Computed values

1. Cd5Mg2Se2Te5 (R3m): hybrid DFT (HSE06) computed E_g (direct) 1.392 eV
2. TaAlO4 (F-43m): SCAN computed E_g (direct) 5.466 eV
3. SnW2S3Se3 (Cm): HSE06+D3(BJ) computed E_g (direct) 1.052 eV
4. zinc-blende GaN (F-43m), -1.5% uniaxial strain along [111]: hybrid DFT (HSE06) computed E_g (direct) 2.993 eV; vs experiment: unstrained GaN (zincblende, F-43m): band gap 3.23 eV (direct, modulated photoreflectance)
5. TaSbO5 (Pmc21): DFT (LDA) computed E_g (direct) 0.835 eV
6. ZnBi2S4 (P-3m1): B1WC computed E_g (direct) 1.456 eV
7. YLuO4 (Cm), (010) slab, 5.4 Å film: HSEsol+SOC computed E_g (direct) 3.505 eV
8. Sn2GaAlBa2H2 (P3m1): hybrid DFT (HSE06) computed E_g (direct) 1.020 eV
9. rock-salt PbTe, +2.4% uniaxial strain along [111]: DFT (r2SCAN) computed E_g (direct) 1.058 eV; vs experiment: unstrained PbTe (rocksalt, Fm-3m): smallest direct gap 0.32 eV (300 K)
10. ScBrI2 (C2/m): DD-r2SCANH computed E_g (direct) 2.893 eV
11. Li2GeSe2Te (Imm2): HISS+SOC computed E_g (direct) 2.233 eV
12. Al2GaInP4 (P-42m), +1.6% uniaxial strain along [001]: DD-r2SCANH computed E_g (direct) 2.334 eV
13. Ca2CdZnSe4 (Amm2): WC computed E_g (direct) 1.524 eV
14. SnPbS2 (C2/m): HISS computed E_g (direct) 0.320 eV
15. C2H6N10S2 (P-1), +1% biaxial strain in the (001) plane: HSE06+D3 computed E_g (direct) 3.480 eV, strain energy per atom 0.124 meV atom⁻¹, mean in-plane normal stress in the tension-positive convention 0.451 GPa
16. TiMg2O4 (C2/m), on the lattice of Mg2HfO4: RS-DDH computed E_g (direct) 4.828 eV
17. KMg4P3 (P4/mmm): hybrid DFT (HSE06) computed E_g (direct) 2.137 eV
18. InSb3S2Te4 (Pm), -1% biaxial strain in the (001) plane: r2SCAN50 (remark: doubtful: the step to a band edge, which was taken from another method's bands, may not hold here) computed E_g (direct) 2.302 eV
19. PNS2Cl6 (Immm): evGW0@r2SCAN computed E_g (direct) 4.646 eV
20. wurtzite BeS (P63mc): hybrid DFT (HSE06) computed E_g (direct) 6.275 eV
21. Ga5InB2N8 (R3m): HISS+SOC computed E_g (direct) 3.005 eV, hole effective mass m_h* harmonically averaged over directions 0.750 m0
22. K2HfH6 (P-62m), +1.5% biaxial strain in the (0001) plane: N12-SX computed E_g (direct) 5.330 eV
23. monoclinic CaC2-II: DFT (r2SCAN) computed E_g (direct) 2.993 eV
24. C6H18AlCl3N2 (Pnma), +1% uniaxial strain along [100]: B1WC computed E_g (direct) 7.373 eV
25. KCsSe (F-43m): r2SCANh computed E_g (direct) 3.117 eV
26. BeTl2GeTe4 (I-42m), (001) surface, 9.8 Å film: DFT (r2SCAN) computed E_g (direct) 0.496 eV
27. NbYPb2O6 (C2/m): TM computed E_g (direct) 2.179 eV
28. TaY2N3O (Immm), at 15 GPa: hybrid DFT (HSE06) computed E_g (direct) 1.049 eV
29. Ba3SeTe2 (P-3m1), on the lattice of Pb3SeTe2: DFT (r2SCAN) computed E_g (direct) 1.724 eV
30. CdBa2As2 (Ibam), +4.5% shear strain between [001] and [010]: SCAN+rVV10 computed E_g (direct) 1.120 eV
31. rhombohedral LaAlO3 (R-3c): DD-PBE0 computed E_g (direct) 5.779 eV; vs experiment: band gap 5.6 eV (perovskite)
32. Mg4SiGeO8 (F-43m): RS-DDH computed E_g (direct) 7.434 eV